Calculated properties

DFT-r2SCAN predicts that AgCrTiS₄ (space group P2/m, No. 10) has an elastic constant C11 of 128 GPa, an elastic constant C12 of 39.2 GPa, an elastic constant C13 of 33.0 GPa, an elastic constant C22 of 143 GPa, an elastic constant C23 of 36.6 GPa and an elastic constant C33 of 78.7 GPa.
DFT-r2SCAN gives Sc₂CrInC (space group P4/mmm, No. 123) a resistivity–mean free path product along the worst axis of 22.6 ×10⁻¹⁶ Ω m².